Calculated properties

crystal  space group  case  measured  theory  remark  result
PdIn  Pm-3m  -  -  r²SCAN  -  density of states within about 0.2 eV of the Fermi energy 0.311 states/eV per atom; average Fermi velocity 11.16 10⁵ m/s; Drude ħω_p (rms average over x, y and z) 8.023 eV; direction-averaged ρλ 9.005 10⁻¹⁶ Ω m²
α-MoB2  P6/mmm  at 4 GPa  -  GGA-PBEsol  -  density of states within about 0.2 eV of the Fermi energy 0.476 states/eV per atom; average Fermi velocity 6.670 10⁵ m/s; Drude ħω_p (rms average over x, y and z) 8.435 eV; Drude ħω_p (ab-plane component) 8.056 eV; Drude plasma energy ħω_p along the c axis 9.146 eV; direction-averaged ρλ 5.110 10⁻¹⁶ Ω m²
B2 ZnAu  Pm-3m  -  -  r²SCAN  -  density of states within about 0.2 eV of the Fermi energy 0.213 states/eV per atom; Drude ħω_p (rms average over x, y and z) 9.691 eV; direction-averaged ρλ 8.207 10⁻¹⁶ Ω m²
α-Sn  -  -1% (001) biaxial strain  unstrained Sn (I41/amd): shear modulus = 18.4 GPa (cast), Young's modulus = 53.94 GPa (polycrystal, 298 K); unstrained Sn (beta (white tin), I41/amd): Poisson's ratio = 0.33  GGA-PBEsol  -  density of states within about 0.2 eV of the Fermi energy 0.065 states/eV per atom; GH 22.25 GPa; Hill Young's modulus EH 57.23 GPa; strain energy Es 1.664 meV/atom; ⟨σ∥⟩ (tension positive) -0.577 GPa; Hill-averaged Poisson ratio 0.286
rock-salt YAs  Fm-3m  -1.5% biaxial strain in the (001) plane  -  r²SCAN  -  density of states within about 0.2 eV of the Fermi energy 0.082 states/eV per atom; Drude ħω_p (rms average over x, y and z) 1.908 eV; Drude plasma energy ħω_p along the c axis 1.861 eV; direction-averaged ρλ 87.81 10⁻¹⁶ Ω m²; ρλ perpendicular to the c-axis 85.49 10⁻¹⁶ Ω m²; ρ × λ parallel to the c axis 92.86 10⁻¹⁶ Ω m²
B2 IrAl  -  -  -  r²SCAN  doubtful  density of states within about 0.2 eV of the Fermi energy 0.239 states/eV per atom; average Fermi velocity 5.007 10⁵ m/s
YPt2  Fd-3m  -  -  GGA-PBE  -  density of states within about 0.2 eV of the Fermi energy 0.585 states/eV per atom
Ti3SiCN3  P4mm  -  -  GGA-PBEsol  -  density of states within about 0.2 eV of the Fermi energy 0.296 states/eV per atom
hcp Mg  P6_3/mmc  at 2 GPa  -  GGA-PBE  doubtful  density of states within about 0.2 eV of the Fermi energy 0.365 states/eV per atom
YNi2Si2  I4/mmm  constrained to the YPd2Si2 lattice  -  LDA  -  density of states within about 0.2 eV of the Fermi energy 0.668 states/eV per atom
CoCuAl2  Pmc2_1  -  -  vdW-DF-C09  -  density of states within about 0.2 eV of the Fermi energy 0.434 states/eV per atom
NbSe2  -  2D sheet  -  LDA  -  density of states within about 0.2 eV of the Fermi energy 0.891 states/eV per atom